Crystal & Symmetry & System & Method & Result \\
\hline
Y₂Ir₂Cu & C2/c & - & DFT-r2SCAN & field gradient Vzz (Y) 7.92 ×10²¹ V/m²; field gradient's asymmetry (Y) 0.54; field gradient Vzz (Cu) -3.99 ×10²¹ V/m²; field gradient's asymmetry (Cu) 0.39; quadrupole coupling size (Cu) 21.2 MHz; highest NQR line (Cu) 10.9 MHz \\
CaLaCr₂O₆ & Pmn2₁ & - & r²SCAN+U shifted to the HSE06 gap & onset of direct absorption at 10 per μm 1.69 eV; efficiency of an ideal solar cell 0.5 μm thick by direct absorption 27.2 % \\
Sr₂CaP₄ & Fdd2 & - & r²SCAN+rVV10 shifted to the HSE06 gap & refractive index at 589 nm (along a) 4.01; refractive index at 589 nm (along b) 3.05; refractive index at 589 nm (along c) 3.32 \\
CdHg₂S₃(010) surface & Cc & 18.6 Å thick film & HISS+SOC & calculated smallest direct gap 1.702 eV \\
YAuZn₄ & P6̄m2 & - & DFT-r2SCAN & field gradient Vzz (Y) 3.72 ×10²¹ V/m²; field gradient's asymmetry (Y) 0.00 \\
Rb₃MoF₇ & Cm & - & r²SCAN+U & energy above hull 0.0 meV/atom; density 4.01 g/cm³ \\
Rb₂BiF₆ & P2₁/c & - & DFT-HSE06 & sizes of the largest moments within atomic spheres (Bi) 0.15 μB; sizes of the largest moments within atomic spheres (F) 0.13 μB \\
ordered W₀.₅Mo₀.₅O₂ & P1̄ & - & DFT-r2SCAN & shear modulus 127 GPa; Young's modulus 327 GPa \\